First-principles data

orthorhombic K2Ni3S4 (potassium nickel sulfide) (Fddd, #70), holes | r2SCAN+SOC (remark: The undoped crystal's own electrons and holes change the coefficient by 10 μV/K or more up to 10¹⁸ per cm³ at 600 K and up to 10¹⁹ at 900 K, and the second set's often at heavier doping and lower temperature too. Those values, of which some even have their sign reversed, hang on the gap, and on giving electrons and holes the same relaxation time. r2SCAN usually makes a gap too narrow. HSE06 gives these bands a gap of 2.20 eV) | 300 K Seebeck coefficient when doped to 1e+18 carriers per cubic centimeter 690 uV/K | 300 K Seebeck coefficient when doped to 1e+19 carriers per cubic centimeter 491 uV/K | 300 K Seebeck coefficient when doped to 1e+20 carriers per cubic centimeter 293 uV/K | 300 K Seebeck coefficient when doped to 1e+21 carriers per cubic centimeter 101 uV/K
monoclinic YAl3N4 (yttrium aluminum nitride) (Cm, #8), conduction electrons | HSE06+SOC | 300 K Seebeck coefficient when doped to 1e+18 carriers per cubic centimeter -333 uV/K | 300 K Seebeck coefficient when doped to 1e+19 carriers per cubic centimeter -152 uV/K | 300 K Seebeck coefficient when doped to 1e+20 carriers per cubic centimeter -41 uV/K
cubic strontium hexafluorogermanate (SrGeF6) (Fm-3m, #225), holes | HSE06+SOC (remark: The holes are so heavy that they may hop rather than move in bands, which the calculation assumes) | 300 K Seebeck coefficient when doped to 1e+18 carriers per cubic centimeter 854 uV/K | 300 K Seebeck coefficient when doped to 1e+19 carriers per cubic centimeter 655 uV/K | 300 K Seebeck coefficient when doped to 1e+20 carriers per cubic centimeter 457 uV/K | 300 K Seebeck coefficient when doped to 1e+21 carriers per cubic centimeter 258 uV/K
alpha-BaZn2As2, conduction electrons | r2SCAN+SOC (remark: The undoped crystal's own electrons and holes change the coefficient by 10 μV/K or more up to 10¹⁸ per cm³ at 600 K and up to 10¹⁹ at 900 K, and the second set's often at heavier doping and lower temperature too. Those values hang on the gap, and on giving electrons and holes the same relaxation time. r2SCAN usually makes a gap too narrow. HSE06 gives these bands a gap of 0.72 eV) | 300 K Seebeck coefficient when doped to 1e+18 carriers per cubic centimeter -398 uV/K | 300 K Seebeck coefficient when doped to 1e+19 carriers per cubic centimeter -208 uV/K | 300 K Seebeck coefficient when doped to 1e+20 carriers per cubic centimeter -67 uV/K
tetragonal MgCd4S5 (magnesium cadmium sulfide) (I-4, #82), holes | HSE06+SOC | 300 K Seebeck coefficient when doped to 1e+18 carriers per cubic centimeter 598 uV/K | 300 K Seebeck coefficient when doped to 1e+19 carriers per cubic centimeter 401 uV/K | 300 K Seebeck coefficient when doped to 1e+20 carriers per cubic centimeter 217 uV/K | 300 K Seebeck coefficient when doped to 1e+21 carriers per cubic centimeter 78 uV/K
orthorhombic LaAsS (Pnma, #62), conduction electrons | r2SCAN+SOC (remark: The undoped crystal's own electrons and holes change the coefficient by 10 μV/K or more up to 10¹⁸ per cm³ at 300 K, up to 10¹⁹ at 600 K and up to 10²⁰ at 900 K, and the second set's often at heavier doping and lower temperature too. Those values hang on the gap, and on giving electrons and holes the same relaxation time. r2SCAN usually makes a gap too narrow. HSE06 gives these bands a gap of 0.10 eV) | 300 K Seebeck coefficient when doped to 1e+18 carriers per cubic centimeter -119 uV/K | 300 K Seebeck coefficient when doped to 1e+19 carriers per cubic centimeter -153 uV/K | 300 K Seebeck coefficient when doped to 1e+20 carriers per cubic centimeter -41 uV/K
orthorhombic In2SiF6 (Fmmm, #69), holes | r2SCAN+SOC | 300 K Seebeck coefficient when doped to 1e+18 carriers per cubic centimeter 531 uV/K | 300 K Seebeck coefficient when doped to 1e+19 carriers per cubic centimeter 334 uV/K | 300 K Seebeck coefficient when doped to 1e+20 carriers per cubic centimeter 147 uV/K | 300 K Seebeck coefficient when doped to 1e+21 carriers per cubic centimeter 34 uV/K
tetragonal PZT 75/25 (Pb4Zr3TiO12) (I4mm, #107), conduction electrons | HSE06+SOC | 300 K Seebeck coefficient when doped to 1e+18 carriers per cubic centimeter -360 uV/K | 300 K Seebeck coefficient when doped to 1e+19 carriers per cubic centimeter -173 uV/K | 300 K Seebeck coefficient when doped to 1e+20 carriers per cubic centimeter -49 uV/K
CsPbF3 (R3c), holes | HSE06+SOC | 300 K Seebeck coefficient when doped to 1e+18 carriers per cubic centimeter 442 uV/K | 300 K Seebeck coefficient when doped to 1e+19 carriers per cubic centimeter 248 uV/K | 300 K Seebeck coefficient when doped to 1e+20 carriers per cubic centimeter 87 uV/K | 300 K Seebeck coefficient when doped to 1e+21 carriers per cubic centimeter 24 uV/K
elpasolite Rb2NaYF6 (Fm-3m), electrons | r2SCAN+SOC | 300 K Seebeck coefficient when doped to 1e+18 carriers per cubic centimeter -407 uV/K | 300 K Seebeck coefficient when doped to 1e+19 carriers per cubic centimeter -216 uV/K | 300 K Seebeck coefficient when doped to 1e+20 carriers per cubic centimeter -70 uV/K
monoclinic AgGa(SeO4)2 (C2/m, #12), holes | HSE06+SOC (remark: The holes are so heavy that they may hop rather than move in bands, which the calculation assumes) | 300 K Seebeck coefficient when doped to 1e+18 carriers per cubic centimeter 764 uV/K | 300 K Seebeck coefficient when doped to 1e+19 carriers per cubic centimeter 566 uV/K | 300 K Seebeck coefficient when doped to 1e+20 carriers per cubic centimeter 367 uV/K | 300 K Seebeck coefficient when doped to 1e+21 carriers per cubic centimeter 166 uV/K
wurtzite-kesterite CZSiS, conduction electrons | HSE06+SOC | 300 K Seebeck coefficient when doped to 1e+18 carriers per cubic centimeter -315 uV/K | 300 K Seebeck coefficient when doped to 1e+19 carriers per cubic centimeter -141 uV/K | 300 K Seebeck coefficient when doped to 1e+20 carriers per cubic centimeter -94 uV/K | 300 K Seebeck coefficient when doped to 1e+21 carriers per cubic centimeter -44 uV/K
orthorhombic LaY2TaO7 (lanthanum yttrium tantalum oxide) (Cmcm, #63), holes | HSE06+SOC | 300 K Seebeck coefficient when doped to 1e+18 carriers per cubic centimeter 578 uV/K | 300 K Seebeck coefficient when doped to 1e+19 carriers per cubic centimeter 381 uV/K | 300 K Seebeck coefficient when doped to 1e+20 carriers per cubic centimeter 191 uV/K | 300 K Seebeck coefficient when doped to 1e+21 carriers per cubic centimeter 62 uV/K
orthorhombic Ba(OH)2·H2O (Pmc21, #26), conduction electrons | HSE06+SOC | 300 K Seebeck coefficient when doped to 1e+18 carriers per cubic centimeter -405 uV/K | 300 K Seebeck coefficient when doped to 1e+19 carriers per cubic centimeter -214 uV/K | 300 K Seebeck coefficient when doped to 1e+20 carriers per cubic centimeter -69 uV/K
hexagonal LiSmGe (lithium samarium germanide) (P-62m, #189), holes | hybrid DFT (HSE06) | 300 K Seebeck coefficient when doped to 1e+20 carriers per cubic centimeter 93 uV/K | 300 K Seebeck coefficient when doped to 1e+21 carriers per cubic centimeter 40 uV/K
trigonal BaMg5Sb4 (barium magnesium antimonide) (P-3m1, #164), conduction electrons | r2SCAN+SOC (remark: The undoped crystal's own electrons and holes change the coefficient by 10 μV/K or more up to 10¹⁸ per cm³ at 600 K and up to 10¹⁹ at 900 K, and the second set's often at heavier doping and lower temperature too. Those values hang on the gap, and on giving electrons and holes the same relaxation time. r2SCAN usually makes a gap too narrow. HSE06 gives these bands a gap of 0.65 eV) | 300 K Seebeck coefficient when doped to 1e+18 carriers per cubic centimeter -483 uV/K | 300 K Seebeck coefficient when doped to 1e+19 carriers per cubic centimeter -288 uV/K | 300 K Seebeck coefficient when doped to 1e+20 carriers per cubic centimeter -118 uV/K | 300 K Seebeck coefficient when doped to 1e+21 carriers per cubic centimeter -29 uV/K
trigonal Ca2In2S5 (calcium indium sulfide) (P-3m1, #164), holes | HSE06+SOC | 300 K Seebeck coefficient when doped to 1e+18 carriers per cubic centimeter 527 uV/K | 300 K Seebeck coefficient when doped to 1e+19 carriers per cubic centimeter 331 uV/K | 300 K Seebeck coefficient when doped to 1e+20 carriers per cubic centimeter 161 uV/K | 300 K Seebeck coefficient when doped to 1e+21 carriers per cubic centimeter 33 uV/K
tetragonal ZnInGaSe4 (zinc indium gallium selenide) (I-4, #82), conduction electrons | r2SCAN+SOC | 300 K Seebeck coefficient when doped to 1e+18 carriers per cubic centimeter -256 uV/K | 300 K Seebeck coefficient when doped to 1e+19 carriers per cubic centimeter -96 uV/K | 300 K Seebeck coefficient when doped to 1e+20 carriers per cubic centimeter -26 uV/K
monoclinic dibarium germanate (Ba2GeO4) (P21/c, #14), holes | r2SCAN+SOC | 300 K Seebeck coefficient when doped to 1e+18 carriers per cubic centimeter 674 uV/K | 300 K Seebeck coefficient when doped to 1e+19 carriers per cubic centimeter 476 uV/K | 300 K Seebeck coefficient when doped to 1e+20 carriers per cubic centimeter 281 uV/K | 300 K Seebeck coefficient when doped to 1e+21 carriers per cubic centimeter 110 uV/K
orthorhombic CdZn4Te4S (Imm2, #44), conduction electrons | HSE06+SOC | 300 K Seebeck coefficient when doped to 1e+18 carriers per cubic centimeter -238 uV/K | 300 K Seebeck coefficient when doped to 1e+19 carriers per cubic centimeter -85 uV/K | 300 K Seebeck coefficient when doped to 1e+20 carriers per cubic centimeter -24 uV/K
trigonal strontium aluminosilicate (SrAl2Si2O8) (P-3c1, #165), conduction electrons | r2SCAN+SOC | 300 K Seebeck coefficient when doped to 1e+18 carriers per cubic centimeter -398 uV/K | 300 K Seebeck coefficient when doped to 1e+19 carriers per cubic centimeter -208 uV/K | 300 K Seebeck coefficient when doped to 1e+20 carriers per cubic centimeter -70 uV/K
tetragonal AgHg2InTe4 (silver mercury indium telluride) (I-42m, #121), holes | r2SCAN+SOC (remark: The undoped crystal's own electrons and holes change the coefficient by 10 μV/K or more up to 10¹⁹ per cm³ at 300 K, up to 10¹⁹ at 600 K and up to 10²⁰ at 900 K, and the second set's often at heavier doping and lower temperature too. Those values, of which some even have their sign reversed, hang on the gap, and on giving electrons and holes the same relaxation time. r2SCAN usually makes a gap too narrow. HSE06 gives these bands a gap of 0.25 eV) | 300 K Seebeck coefficient when doped to 1e+18 carriers per cubic centimeter -23 uV/K | 300 K Seebeck coefficient when doped to 1e+19 carriers per cubic centimeter 192 uV/K | 300 K Seebeck coefficient when doped to 1e+20 carriers per cubic centimeter 93 uV/K | 300 K Seebeck coefficient when doped to 1e+21 carriers per cubic centimeter 30 uV/K
monoclinic Pb2As3O6Br (P21/m, #11), holes | r2SCAN+SOC | 300 K Seebeck coefficient when doped to 1e+18 carriers per cubic centimeter 662 uV/K | 300 K Seebeck coefficient when doped to 1e+19 carriers per cubic centimeter 464 uV/K | 300 K Seebeck coefficient when doped to 1e+20 carriers per cubic centimeter 266 uV/K | 300 K Seebeck coefficient when doped to 1e+21 carriers per cubic centimeter 73 uV/K
monoclinic InTeBr (P21/c, #14), holes | HSE06+SOC | 300 K Seebeck coefficient when doped to 1e+18 carriers per cubic centimeter 452 uV/K | 300 K Seebeck coefficient when doped to 1e+19 carriers per cubic centimeter 260 uV/K | 300 K Seebeck coefficient when doped to 1e+20 carriers per cubic centimeter 104 uV/K | 300 K Seebeck coefficient when doped to 1e+21 carriers per cubic centimeter 36 uV/K